Simulation summary

[r2SCAN+rVV10] wurtzite zinc telluride: flatness of the crystal's equilibrium form = 1, area-averaged γ of the equilibrium crystal shape (ECS) = 0.468 J m⁻² [observed: ZnTe (F-43m): surface energy = 0.56 J/m² ((110) face, fracture energy, fracture experiments)]
[r2SCAN] lanthanum borogermanate stillwellite [P31, trigonal]: flatness of the crystal's equilibrium form = 1, area fraction of the dominant facet family in the Wulff shape = 67 %, area-averaged γ of the equilibrium crystal shape (ECS) = 0.96 J m⁻², energy of formation of a 5 nm nanocrystal = -2.679 eV/atom
[r2SCAN] Al5O12Sc3 [Ia-3d, cubic]: flatness of the crystal's equilibrium form = 1, crystal elongation from the Wulff construction = 1, energy of formation of a 5 nm nanocrystal = -3.349 eV/atom